Computed values

| Compound | Symmetry | System | Functional | Remark | Result |
|---|---|---|---|---|---|
| Si2(CN2)N2 | Aea2 | interstitial N | HSE06 | - | (+/0) donor level above the valence band 1.63 eV; (+/0) donor level below the conduction band 4.16 eV; (0/-) acceptor level above the valence band 2.27 eV; (0/-) acceptor level below the conduction band 3.52 eV; (-/2-) double acceptor level above the valence band 3.58 eV; (-/2-) double acceptor level below the conduction band 2.21 eV |
| CdSiAsP | No. 9 | As vacancy defect (Vac_As) | HSE06 | - | (3+/2+) triple donor level above the valence band 0.12 eV; (3+/2+) triple donor level below the conduction band 1.70 eV; (2+/+) double donor level above the valence band 0.17 eV; (2+/+) double donor level below the conduction band 1.65 eV; (+/0) donor level above the valence band 0.68 eV; (+/0) donor level below the conduction band 1.14 eV |
| Ti2Ba3O7 | No. 42 | interstitial H (H_i) | HSE06 | - | (+/-) transition level above the valence band 3.37 eV; (+/-) transition level below the conduction band 0.49 eV |
| potassium beryllium phosphate | No. 33 | C on the O site (C_O), site 4a at 0.01 0.59 0.01 | DD-RSH-CAM | - | (-/2-) double acceptor level above the valence band 8.38 eV; (-/2-) double acceptor level below the conduction band 1.75 eV |
| nowackiite (Zn3Cu6As4S12) | - | antisite Cu on the Zn sublattice (Cu_Zn) | r²SCAN with HSE06 band edges | further charges may be stable | (0/-) acceptor level above the valence band 0.07 eV; (0/-) acceptor level below the conduction band 1.57 eV |
| hafnium titanate | No. 2 | Nb on the Hf site (Nb_Hf) | r²SCAN with HSE06 band edges | - | (0/-) acceptor level above the valence band 4.12 eV |
| ZnBe2Se3 | Cc | Zn vacancy | HSE06 | - | (-/2-) double acceptor level above the valence band 1.08 eV; (-/2-) double acceptor level below the conduction band 2.45 eV |
| 2H delafossite CuYO2 | - | Cu self-interstitial (Cu_i) | DD-RSH-CAM | further charges may be stable | (+/0) donor level above the valence band 3.37 eV; (+/0) donor level below the conduction band 1.64 eV |
| Ga3O3(PO4) | R3m | Zn on Ga's site | HSE06 | further charges may be stable | (0/-) acceptor level above the valence band 1.19 eV; (0/-) acceptor level below the conduction band 4.24 eV |
| Sr2SiS4 | No. 11 | Si vacancy defect (Vac_Si) | HSE06 | By its imaginary polar vibration the perfect crystal would distort at 0 K, and these numbers are for the undistorted form | (2+/0) transition level above the valence band 1.49 eV; (2+/0) transition level below the conduction band 2.48 eV; (0/2-) transition level above the valence band 1.61 eV; (0/2-) transition level below the conduction band 2.36 eV; (2-/4-) transition level above the valence band 2.48 eV; (2-/4-) transition level below the conduction band 1.49 eV |
| Li2GeO3 | Cmc21 | Cr on Li's site | DD-RSH-CAM | - | (+/-) transition level above the valence band 6.38 eV; (+/-) transition level below the conduction band 1.72 eV |
| GaPt2Zr2Sb | No. 122 | N on the Sb site (N_Sb) | HSE06 | - | (0/-) acceptor level above the valence band 0.79 eV; (0/-) acceptor level below the conduction band 0.61 eV; (-/2-) double acceptor level above the valence band 1.10 eV; (-/2-) double acceptor level below the conduction band 0.30 eV; (2-/3-) triple acceptor level above the valence band 1.21 eV; (2-/3-) triple acceptor level below the conduction band 0.19 eV |